DFT results

Q: What does PET-MAD-S 1.6 (machine-learned potential) give for Pb6S5Se in C2/m?
A: The volume of the unit cell is 653.3 Å³ and the number of atoms in the cell is 24.

Q: What does r2SCAN+U give for Sr4La2Fe2Ga2O13 in Cmmm?
A: The volume of the conventional unit cell is 615.9 Å³, the number of atoms in the cell is 46 and the volume per atom is 13.39 Å³.

Q: What does r2SCAN+rVV10 give for Li2TeBr6 in R-3?
A: The volume of the unit cell (hexagonal axes) is 736.4 Å³, the number of atoms in the cell is 27 and the volume per atom is 27.27 Å³.

Q: What does PBEsol give for LaAg4Cd7 in I41/a?
A: The volume of the unit cell is 988.8 Å³ and the number of atoms in the cell is 48.